{"formula": "PtPd3Au2 intermetallic", "sg": "P4/mmm", "xc": "HSE06", "average DOS within approximately ±0.4 eV of the Fermi level [states/eV per atom]": 0.752}
{"formula": "YPt2Al intermetallic", "sg": "R-3m", "xc": "rev-vdW-DF2", "average DOS within approximately ±0.4 eV of the Fermi level [states/eV per atom]": 0.472}
{"formula": "zirconium zinc gallium carbide (Zr4ZnGaC2)", "sg": "P-6m2", "case": "Nb_Zr (site 1 of 2), 1 in 16", "xc": "HSE06", "average DOS within approximately ±0.4 eV of the Fermi level [states/eV per atom]": 0.402}
{"formula": "Au3Ag", "sg": "Pmm2", "xc": "SCAN+rVV10", "average DOS within approximately ±0.4 eV of the Fermi level [states/eV per atom]": 0.264}
{"formula": "TaWMo4Al2 intermetallic", "sg": "R-3m", "case": "v_Al⁰, 32-atom cell", "xc": "OFR2", "average DOS within approximately ±0.4 eV of the Fermi level [states/eV per atom]": 0.640}
{"formula": "Pt4NiAg intermetallic", "sg": "P4/mmm", "case": "spins ferromagnetic", "xc": "PBEsol", "average DOS within approximately ±0.4 eV of the Fermi level [states/eV per atom]": 1.211, "spin polarization ratio near the Fermi energy [%]": -13.78, "maximum site-projected spin moment [Bohr magnetons]": 0.697}
{"formula": "TaNbIrAl3", "sg": "P63mc", "xc": "r²SCAN", "average DOS within approximately ±0.4 eV of the Fermi level [states/eV per atom]": 0.507, "ΔH_mix relative to Ta2IrAl3 (P63/mmc) and Nb2IrAl3 (P63/mmc) [meV atom⁻¹]": 1.256}
{"formula": "strontium rhodium platinum silicide (Sr2RhPt3Si4)", "sg": "P-4m2", "xc": "HSE06", "average DOS within approximately ±0.4 eV of the Fermi level [states/eV per atom]": 0.356}
{"formula": "ZrI2Cl", "sg": "Ama2", "case": "Ta substituting for Zr, 1 in 8", "xc": "MS-PBEl", "remark": "doubtful", "average DOS within approximately ±0.4 eV of the Fermi level [states/eV per atom]": 0.477}
{"formula": "barium iron tin oxide (Ba3FeSn2O9)", "sg": "P-3m1", "case": "at 5 GPa", "xc": "LDA+U", "average DOS within approximately ±0.4 eV of the Fermi level [states/eV per atom]": 0.273, "spin polarization ratio near the Fermi energy [%]": 33.48, "maximum site-projected spin moment [Bohr magnetons]": 3.785}
{"formula": "Y2Sc4In2PN", "sg": "I4/mmm", "xc": "HISS", "average DOS within approximately ±0.4 eV of the Fermi level [states/eV per atom]": 0.443, "isotropic shear modulus μ (Hill approximation) [GPa]": 62.28, "VRH-averaged elastic modulus E [GPa]": 151.6, "maximum zone-centre phonon frequency ω_max of the modelled cell [1/cm]": 469.5, "Poisson's ratio (Voigt–Reuss–Hill average)": 0.217, "longitudinal sound speed in the polycrystalline material [km/s]": 5.983}
{"formula": "CoAu7", "sg": "I4/mmm", "xc": "r²SCAN", "average DOS within approximately ±0.4 eV of the Fermi level [states/eV per atom]": 0.533, "maximum site-projected spin moment [Bohr magnetons]": 2.227}
{"formula": "ScCuZnAl intermetallic", "sg": "F-43m", "xc": "HSE06", "average DOS within approximately ±0.4 eV of the Fermi level [states/eV per atom]": 0.250}
{"formula": "Sc14Hf14Ir19Pd2", "sg": "P1", "case": "close pair", "xc": "PBEsol", "average DOS within approximately ±0.4 eV of the Fermi level [states/eV per atom]": 0.454}
{"formula": "Ge2SSe3", "sg": "P-1", "xc": "rev-vdW-DF2", "average DOS within approximately ±0.4 eV of the Fermi level [states/eV per atom]": 0.386}
{"formula": "hafnium zirconium tungsten silicide (HfZrW2Si2)", "sg": "Fmm2", "xc": "r2SCAN+SOC", "average DOS within approximately ±0.4 eV of the Fermi level [states/eV per atom]": 0.598}
{"formula": "Rh3Co3Ru2", "sg": "P2/m", "xc": "PBEsol", "average DOS within approximately ±0.4 eV of the Fermi level [states/eV per atom]": 1.424, "spin polarization ratio near the Fermi energy [%]": -0.49, "maximum site-projected spin moment [Bohr magnetons]": 1.013, "ΔH_mix relative to Rh3Co5 (P2/m) and Rh3Ru5 (P2/m) [meV atom⁻¹]": 49.10}
{"formula": "A15 V3Ge", "xc": "LAK", "average DOS within approximately ±0.4 eV of the Fermi level [states/eV per atom]": 1.176}
{"formula": "HfNb3Co8Ru4 intermetallic", "sg": "Pm-3m", "xc": "AM05", "average DOS within approximately ±0.4 eV of the Fermi level [states/eV per atom]": 1.514, "spin polarization ratio near the Fermi energy [%]": -47.13, "maximum site-projected spin moment [Bohr magnetons]": 1.162}
{"formula": "tungsten molybdenum nitride (W3Mo5N4)", "sg": "Pmm2", "case": "v_W⁰ (site 1 of 3), 24-atom cell", "xc": "PBEsol", "average DOS within approximately ±0.4 eV of the Fermi level [states/eV per atom]": 0.538}
{"formula": "lanthanum yttrium sulfide (La3Y5S8)", "sg": "R-3m", "xc": "optB86b-vdW", "average DOS within approximately ±0.4 eV of the Fermi level [states/eV per atom]": 0.512}
{"formula": "Ta4NbW intermetallic", "sg": "C2/m", "xc": "optB88-vdW", "average DOS within approximately ±0.4 eV of the Fermi level [states/eV per atom]": 1.167}
{"formula": "A15 Mo3Ir", "case": "Li_Ir, 1 in 8", "xc": "HSE06", "average DOS within approximately ±0.4 eV of the Fermi level [states/eV per atom]": 0.821}
{"formula": "lanthanum platinum silicide (LaPtSi2)", "sg": "Cmcm", "case": "v_La⁰, 32-atom cell", "xc": "LDA", "average DOS within approximately ±0.4 eV of the Fermi level [states/eV per atom]": 0.423}